Simulation summary

- Ba6N3HBr2 (P-3m1): r²SCAN+rVV10 E_above_hull 9 meV per atom, atomization energy per atom 3.99 eV per atom, ρ 5.26 g/cc